| Compound | Space group | Functional | Result |
|---|---|---|---|
| Be2B3P7O24 | #13 | r2SCAN+rVV10 | unit cell volume (72 atoms) 726.5 Å³ |
| Ni3Co9V2As7 | #174 | GGA-PBE | unit cell volume (21 atoms) 267.5 Å³; volume per atom 12.74 Å³ |
| Ti5C2N3 | #166 | MACE-MPA-0 (machine-learned potential) | unit cell volume (hexagonal axes) 295.0 Å³; number of formula units Z 3 |
| Al3Y6O2 | #139 | GGA-PBEsol | unit cell volume (Z = 2) 500.2 Å³; volume per atom 22.73 Å³ |
| Ga3N2P | P31m | GGA-PBEsol | unit cell volume 167.6 Å³; number of formula units Z 2 |
| Ru2W | #164 | DFT-LDA | unit cell volume 42.53 Å³; number of formula units Z 1 |
| Zr2GeN4 | #227 | r²SCAN | unit cell volume 697.2 Å³; number of atoms in the cell 56; volume per atom 12.45 Å³ |
| Sb | Pm-3m | GGA-PBE | unit cell volume (1 atom) 30.13 Å³ |
| Dy3GaO6 | Cmc21 | r2SCAN0 | unit cell volume (40 atoms) 521.2 Å³; volume per atom 13.03 Å³ |
| CuLa4 | #12 | r²SCAN | unit cell volume (Z = 4) 654.6 Å³ |
| Cs5NaCl6 | C2/m | r2SCAN+rVV10 | unit cell volume (Z = 2) 903.1 Å³; volume per atom 37.63 Å³ |
| B2 MnNi | - | r2SCAN+rVV10 | unit cell volume 24.66 Å³; number of formula units Z 1 |
| Cr2WV | #216 | r²SCAN | unit cell volume 214.2 Å³; number of atoms in the cell 16 |
| Ba3Cu2O5 | Immm | GGA-PBEsol | unit cell volume (20 atoms) 316.1 Å³; volume per atom 15.80 Å³ |
| AuI2Cl | #12 | r2SCAN+rVV10 | unit cell volume (Z = 4) 573.6 Å³ |
| Cu2AuAgSr2Si4 | #21 | HSE | unit cell volume 376.6 Å³; number of formula units Z 2 |